Computed values

Crystal, Symmetry, System, Functional, Remark, Result
Sr3Pd8In, R3m, -, r²SCAN, -, energy of formation -0.59 eV per atom
Ge3C, P-3m1, on the lattice of Si3C, GGA-PBEsol, without LO-TO splitting, top optical phonon 723 cm⁻¹
"cubic Pt(100)/hexagonal InN(10-10), lattice match 3", -, -, r2SCAN+rVV10, this method failed a lab check: work of separation, work of separation 2.83 J/m²
TiPd5Cu2, I4/mmm, -, r²SCAN, -, resistivity times mean free path along worst axis 36.9 ×10⁻¹⁶ Ω m²